r²SCAN with HSE06 band edges run on Ba2YTaO6 (Fm-3m), Ti on Ta's site, in the growth that favours it most (remark: The perfect crystal gains by a distortion that a defect or a carrier set off in another calculation, so it is probably unstable at 0 K, and these numbers are for the undistorted form) finished: defect formation energy of the +2 charge state for E_F at the valence band edge = 0.42 eV, defect formation energy of the +1 charge state for E_F at the valence band edge = 0.23 eV, defect formation energy of the 0 charge state for E_F at the valence band edge = 1.05 eV, defect formation energy of the -1 charge state for E_F at the valence band edge = 1.98 eV, defect formation energy of the -2 charge state for E_F at the valence band edge = 6.84 eV
r²SCAN with HSE06 band edges run on ternary skutterudite Rh2Ge3Se3 (R-3), S substitutional on Se, at (0.02, 0.19, 0.33), Wyckoff 18f, defect E_form minimized over allowed chemical potentials finished: defect formation energy of the 0 charge state for E_F at the valence band edge = 0.12 eV
r²SCAN with HSE06 band edges run on ZnGa2SiAs4 (I-42m), Li substitutional on Zn, in the growth regime where the defect forms most readily finished: defect formation energy of the 0 charge state for E_F at the valence band edge = 0.91 eV, defect formation energy of the -1 charge state for E_F at the valence band edge = 0.94 eV
r²SCAN with HSE06 band edges run on Na2Sb4O7 (C2/c), F on O's site, site 8f at 0.14 0.14 0.49, in the growth that favours it most finished: defect formation energy of the +1 charge state for E_F at the valence band edge = -1.25 eV, defect formation energy of the 0 charge state for E_F at the valence band edge = 1.78 eV, defect formation energy of the -1 charge state for E_F at the valence band edge = 4.54 eV
r²SCAN with HSE06 band edges run on OsSbSe (P21/c), S on Se's site, in the growth that favours it most (remark: further charges may be stable) finished: defect formation energy of the +1 charge state for E_F at the valence band edge = 0.24 eV, defect formation energy of the 0 charge state for E_F at the valence band edge = 0.12 eV
r²SCAN+rVV10 with HSE06 band edges run on C6H6N4O3Pb (P-1), C vacancy, 2i, frac. coords. 0.16 0.91 0.64, atomic μ fixed by the host's decomposition phases (remark: Its formation energy is below zero at every Fermi level, so either the crystal takes up this defect in bulk, or a competing phase that would limit it isn't listed) finished: defect formation energy of the 0 charge state for E_F at the valence band edge = -0.25 eV, defect formation energy of the -2 charge state for E_F at the valence band edge = 7.83 eV
r²SCAN with HSE06 band edges run on tetragonal Cu2CdGeSe4, Ge-on-Cu antisite defect, in the growth regime where the defect forms most readily (remark: further charges may be stable) finished: defect formation energy of the +3 charge state for E_F at the valence band edge = 0.64 eV, defect formation energy of the +2 charge state for E_F at the valence band edge = 0.66 eV, defect formation energy of the +1 charge state for E_F at the valence band edge = 0.87 eV, defect formation energy of the 0 charge state for E_F at the valence band edge = 1.71 eV
r²SCAN+rVV10 with HSE06 band edges run on In4As3P (Pmm2), P vacancy, in the growth regime where the defect forms most readily finished: defect formation energy of the +3 charge state for E_F at the valence band edge = 1.77 eV, defect formation energy of the +2 charge state for E_F at the valence band edge = 1.95 eV, defect formation energy of the +1 charge state for E_F at the valence band edge = 1.73 eV, defect formation energy of the 0 charge state for E_F at the valence band edge = 2.30 eV, defect formation energy of the -1 charge state for E_F at the valence band edge = 2.63 eV, defect formation energy of the -2 charge state for E_F at the valence band edge = 3.96 eV
r²SCAN+rVV10 with HSE06 band edges run on Sr3AlAs3 (Cmce), native As interstitial, in the growth regime where the defect forms most readily finished: defect formation energy of the -1 charge state for E_F at the valence band edge = 2.89 eV
r²SCAN with HSE06 band edges run on titanite-type CaAlSiO4F, N substitutional on O, at (0.1, 0.21, 0.61), Wyckoff 8f, defect E_form minimized over allowed chemical potentials finished: defect formation energy of the +2 charge state for E_F at the valence band edge = -0.03 eV, defect formation energy of the +1 charge state for E_F at the valence band edge = 1.31 eV, defect formation energy of the 0 charge state for E_F at the valence band edge = 2.73 eV, defect formation energy of the -1 charge state for E_F at the valence band edge = 5.66 eV
r²SCAN with HSE06 band edges run on Sr5CaAl2O8F2 (Fmm2), S on F's site, in the growth that favours it most (remark: further charges may be stable) finished: defect formation energy of the +1 charge state for E_F at the valence band edge = 2.57 eV, defect formation energy of the 0 charge state for E_F at the valence band edge = 4.00 eV, defect formation energy of the -1 charge state for E_F at the valence band edge = 5.12 eV
r²SCAN with HSE06 band edges run on Cs2SO4 (Pnma), native O interstitial, in the growth regime where the defect forms most readily finished: defect formation energy of the +2 charge state for E_F at the valence band edge = 2.02 eV, defect formation energy of the +1 charge state for E_F at the valence band edge = 1.92 eV, defect formation energy of the 0 charge state for E_F at the valence band edge = 3.07 eV, defect formation energy of the -1 charge state for E_F at the valence band edge = 6.30 eV, defect formation energy of the -2 charge state for E_F at the valence band edge = 12.56 eV
r²SCAN with HSE06 band edges run on Ta9VO25 (I-4), N substitutional on O, at (0.06, 0.43, 0.49), Wyckoff 8g, synthesis conditions most conducive to this defect (remark: further charges may be stable) finished: defect formation energy of the +3 charge state for E_F at the valence band edge = -2.34 eV, defect formation energy of the +2 charge state for E_F at the valence band edge = -0.41 eV, defect formation energy of the +1 charge state for E_F at the valence band edge = 1.83 eV, defect formation energy of the 0 charge state for E_F at the valence band edge = 3.45 eV, defect formation energy of the -1 charge state for E_F at the valence band edge = 5.20 eV
r²SCAN+rVV10 with HSE06 band edges run on anti-CdCl2-type Cs2O (R-3m), N on O's site, in the growth that favours it most finished: defect formation energy of the +2 charge state for E_F at the valence band edge = 0.08 eV, defect formation energy of the +1 charge state for E_F at the valence band edge = 1.77 eV, defect formation energy of the 0 charge state for E_F at the valence band edge = 2.57 eV, defect formation energy of the -1 charge state for E_F at the valence band edge = 4.91 eV
r²SCAN+rVV10 with HSE06 band edges run on Cd4Te3Se (P-43m), Te vacancy, in the growth that favours it most (remark: further charges may be stable) finished: defect formation energy of the +2 charge state for E_F at the valence band edge = 0.15 eV, defect formation energy of the +1 charge state for E_F at the valence band edge = 1.42 eV, defect formation energy of the 0 charge state for E_F at the valence band edge = 1.81 eV
r²SCAN with HSE06 band edges run on MgO (Fm-3m), interstitial N, in the growth that favours it most finished: defect formation energy of the +2 charge state for E_F at the valence band edge = 4.72 eV, defect formation energy of the +1 charge state for E_F at the valence band edge = 4.93 eV, defect formation energy of the 0 charge state for E_F at the valence band edge = 7.40 eV, defect formation energy of the -1 charge state for E_F at the valence band edge = 11.33 eV, defect formation energy of the -2 charge state for E_F at the valence band edge = 18.10 eV
r²SCAN with HSE06 band edges run on Y2(CN2)3 (C2/m), native N interstitial, equilibrated with the crystal's decomposition phases (remark: further charges may be stable) finished: defect formation energy of the -3 charge state for E_F at the valence band edge = 12.01 eV
r²SCAN with HSE06 band edges run on LiAuF4 (C2/c), Li-on-Au antisite defect, in the growth regime where the defect forms most readily finished: defect formation energy of the -2 charge state for E_F at the valence band edge = 8.23 eV
r²SCAN with HSE06 band edges run on MgAgAs-type HfNiSn, H in an interstitial position, in the growth regime where the defect forms most readily finished: defect formation energy of the +1 charge state for E_F at the valence band edge = 0.86 eV, defect formation energy of the 0 charge state for E_F at the valence band edge = 1.31 eV, defect formation energy of the -1 charge state for E_F at the valence band edge = 2.28 eV
r²SCAN with HSE06 band edges run on Y2WO6 (P212121), O vacancy, site 4a at 0.08 0.84 0.03, in the growth that favours it most (remark: further charges may be stable) finished: defect formation energy of the +2 charge state for E_F at the valence band edge = -5.30 eV, defect formation energy of the +1 charge state for E_F at the valence band edge = -1.34 eV, defect formation energy of the 0 charge state for E_F at the valence band edge = 2.63 eV
r²SCAN with HSE06 band edges run on Al2CS (P-4m2), native S interstitial, in the growth regime where the defect forms most readily (remark: further charges may be stable) finished: defect formation energy of the +3 charge state for E_F at the valence band edge = 3.15 eV, defect formation energy of the +2 charge state for E_F at the valence band edge = 2.96 eV
r²SCAN with HSE06 band edges run on 10H-SiC (P3m1), Li in an interstitial position, in the growth regime where the defect forms most readily finished: defect formation energy of the +1 charge state for E_F at the valence band edge = -0.13 eV, defect formation energy of the 0 charge state for E_F at the valence band edge = 2.71 eV
r²SCAN+rVV10 with HSE06 band edges run on InGaAs2 (I-42d), Ga vacancy, in the growth regime where the defect forms most readily finished: defect formation energy of the +1 charge state for E_F at the valence band edge = 1.80 eV, defect formation energy of the 0 charge state for E_F at the valence band edge = 2.64 eV, defect formation energy of the -2 charge state for E_F at the valence band edge = 3.58 eV, defect formation energy of the -3 charge state for E_F at the valence band edge = 4.29 eV
r²SCAN with HSE06 band edges run on MgBeS2 (I-42d), Tm substitutional on Mg, in the growth regime where the defect forms most readily (remark: further charges may be stable) finished: defect formation energy of the +1 charge state for E_F at the valence band edge = -1.35 eV, defect formation energy of the 0 charge state for E_F at the valence band edge = 2.28 eV, defect formation energy of the -1 charge state for E_F at the valence band edge = 6.76 eV